Calculated properties

DFT (LDA) gives GeLu2Si (space group Pmn21, orthorhombic) a volume of the conventional unit cell of 155.7 Å³, a number of formula units Z of 2 and a volume per atom of 19.46 Å³. DFT-r2SCAN gives Ca2LaPt9 (space group R-3m, rhombohedral) a volume of the conventional unit cell (hexagonal axes, Z = 3) of 670.3 Å³ and a volume per atom of 18.62 Å³. DFT-PBEsol gives IrMoTiZr (space group F-43m, cubic) a volume of the conventional unit cell of 257.4 Å³ and a number of atoms in the cell of 16. DFT (LDA) predicts that HgMgO4Pd2 (space group C2/m, monoclinic) has a volume of the conventional unit cell (16 atoms) of 200.2 Å³. DFT-PBE gives B1 scandium(III) nitride a volume of the conventional unit cell (8 atoms) of 91.74 Å³ and a volume per atom of 11.47 Å³. DFT-r2SCAN gives GaMn4 (space group R-3m, rhombohedral) a volume of the conventional unit cell (hexagonal axes, 15 atoms) of 218.6 Å³. DFT-r2SCAN predicts that AsBeCsO4 (space group F-43m, cubic) has a volume of the conventional unit cell of 447.2 Å³, a number of formula units Z of 4 and a volume per atom of 15.97 Å³. DFT-r2SCAN predicts that Cu12Ga (space group R-3) has a volume of the conventional unit cell (hexagonal axes) of 454.0 Å³ and a number of atoms in the cell of 39.